| compound | symmetry | case | theory | remark | net magnetization [μB/atom] |
|---|---|---|---|---|---|
| La5ZnGe3 | P63/mcm | - | r2SCAN | - | 0.27 |
| monoclinic NiTlSbS3 | P2_1/m, monoclinic | - | r²SCAN+rVV10 | - | 0.00 |
| monoclinic NbTeCl3OF4 | Cm, monoclinic | - | r²SCAN+rVV10 | - | 0.00 |
| tetragonal Hf4N5 | I4/m, tetragonal | - | LDA | - | 0.00 |
| La3As2O | Pnma | - | r²SCAN+rVV10 | - | 0.00 |
| rhombohedral Cr2FeScO6 | R3, rhombohedral | - | r2SCAN | not the ground state | 1.10 |
| tetragonal SnPbPt2Ti2 | P-4m2, tetragonal | - | r²SCAN+rVV10 | - | 0.00 |
| Nb2VS9 | P21/m | - | r²SCAN+rVV10 | - | 0.01 |
| monoclinic PtK2F8 | C2/m, monoclinic | - | r2SCAN | - | 0.00 |
| Tl2CaUSe4 | P2/m | - | r²SCAN+rVV10 | - | 0.25 |
| monoclinic IrFeNa2O6 | P2_1/c, monoclinic | - | r²SCAN+U | the magnetic order is undecided | 0.00 |
| Pd3FePt4 | P4/mmm | on the lattice of Mn3FePt4 | OFR2 | - | 0.51 |
| ZrAs | Fm-3m | - | r2SCAN | - | 0.00 |
| anti-Ruddlesden-Popper Sr4Sb2O | - | - | r²SCAN+rVV10 | - | 0.00 |
| trigonal TiS2 (titanium disulfide) | P-3m1, trigonal | - | HSE06+D3 | - | 0.00 |
| tetragonal ZnCoTi | P4mm, tetragonal | - | r2SCAN | - | 0.15 |
| hexagonal IrMn3Sc2 | P6_3/mmc, hexagonal | - | r2SCAN | - | 0.41 |
| hexagonal Al2CaSiC3 | P6_3mc, hexagonal | - | r2SCAN | - | 0.00 |
| cubic Rh3MgSr4O12 | Im-3m, cubic | - | r2SCAN | - | 0.31 |
| monoclinic FeMn4O8 | C2/m, monoclinic | - | r²SCAN+U | - | 0.77 |
| Mn2FeGe | - | (110) film, about 8 Å thick | r2SCAN | - | 1.98 |
| orthorhombic MnK2Te2 | Ibam, orthorhombic | - | r²SCAN+rVV10 | - | 0.00 |
| Fe3Co3Pt2 | Fmmm | - | HSE06 | doubtful: the cells may be in different spin or electronic states, so their differences needn't come from the stated change | 2.01 |
| pyrochlore gadolinium hafnate | - | - | r2SCAN | - | 0.00 |